* AlSb [F-43m]: r²SCAN+rVV10 energy of formation -0.2 eV per atom [observed: formation enthalpy -50.2 kJ/mol]
* PbFCl-type strontium fluoride chloride: PBE+D3 energy of formation -3.4 eV per atom
* orthorhombic Pb3Ge5 [Pmm2, No. 25]: PET-MAD-S 1.6 (machine-learned potential) energy of formation 0.2 eV per atom
* orthorhombic Fe2Dy3Si3 [Cmcm, No. 63]: r2SCAN energy of formation -0.6 eV per atom
* ZrTiN2 [Pmmn]: LDA energy of formation -2.1 eV per atom
* In3Ga2AsSb4 [Imm2]: PET-MAD-S 1.6 (machine-learned potential) energy of formation -0.2 eV per atom
* rhombohedral Hg3Rb4F12 [R-3m, No. 166]: r2SCAN energy of formation -2.1 eV per atom
* orthorhombic CoVSi [Pnma, No. 62]: r2SCAN energy of formation -0.6 eV per atom
* tetragonal Cu8Ni2RhRu [I4/mmm, No. 139]: r2SCAN (remark: doubtful: it includes the strain energy of another functional's geometry) energy of formation 0.1 eV per atom
* orthorhombic InAl3Ru4Mg8 [Imm2, No. 44]: PBEsol energy of formation -0.1 eV per atom
* RuIr5 [P4/mmm]: r2SCAN energy of formation 0.0 eV per atom
* tetragonal CaSrO2 [I4_1/amd, No. 141]: PBEsol energy of formation -2.9 eV per atom
* rhombohedral C24H31BN9Tl [R3m, No. 160]: r²SCAN+rVV10 energy of formation -0.1 eV per atom
* tetragonal PaLi4S5 [I4/m, No. 87]: r2SCAN energy of formation -1.5 eV per atom
* AlPbP [R3m]: revTPSS (remark: doubtful: it includes the strain energy of another functional's geometry) energy of formation -0.1 eV per atom
* orthorhombic CuPdBa2 [Amm2, No. 38]: PBEsol energy of formation -0.3 eV per atom
* orthorhombic PdY2La [Pnma, No. 62]: r2SCAN energy of formation -0.5 eV per atom
* Pt1.5Pd0.5Al3 [P-3m1, No. 164], randomly substituted solid solution: r2SCAN energy of formation -1.0 eV per atom
* monoclinic Fe6Ge5 [C2/m, No. 12]: r2SCAN energy of formation 0.0 eV per atom
* orthorhombic InGa3AsBi3 [Amm2, No. 38]: AM05 energy of formation 0.0 eV per atom
* Rb4Pa3PuSe8 [R-3m]: r²SCAN+rVV10 energy of formation -1.6 eV per atom
* monoclinic Sn2Be2As3P [C2, No. 5]: r²SCANh energy of formation -0.3 eV per atom
* MgVI4 [R-3m]: LDA (remark: doubtful: it includes the strain energy of another functional's geometry) energy of formation -1.0 eV per atom
* cubic BaB6 (barium boride) [Pm-3m, No. 221]: rev-vdW-DF2 energy of formation -0.5 eV per atom [observed: formation enthalpy -79.6 kcal/mol (298 K)]
* Mg5SSeTe3 [R3m]: MACE-MPA-0 (machine-learned potential) energy of formation -1.0 eV per atom
* orthorhombic CdNa2SiS2Se2 [Fmm2, No. 42]: PET-OMAD-S (machine-learned potential) energy of formation -0.8 eV per atom
* tetragonal Au2SrBaS2F2 [P4mm, No. 99]: LDA energy of formation -2.1 eV per atom
* orthorhombic Co4Ca2Si2GeSb [Amm2, No. 38]: HSE06 energy of formation -0.3 eV per atom
* monoclinic Mo3SiGe5 [C2, No. 5]: PBEsol energy of formation -0.2 eV per atom
* rhombohedral IrAg2RbCl6 [R-3, No. 148]: r²SCAN+rVV10 energy of formation -1.0 eV per atom
* trigonal MoTi2S4Se2 [P3m1, No. 156]: r²SCAN+rVV10 energy of formation -1.2 eV per atom
* monoclinic W2USe6 [Cm, No. 8]: HSE06+D3 energy of formation -0.7 eV per atom